YOs$_{2}$Si$_{2}$ in I4/mmm (gap: HSE06) was studied in Meep, on r2SCAN, where its two-pitch best-focus delta of the mask equals 5.1 nm and its contrast of the reticle's dense line/space pattern equals 96.8 %.
Within Meep, on r2SCAN, Co$_{6}$InGa$_{5}$ in P-3m1 (gap: HSE06) is found to have a two-pitch best-focus delta of the mask of 6.0 nm and a contrast of the reticle's dense line/space pattern of 93.5 %.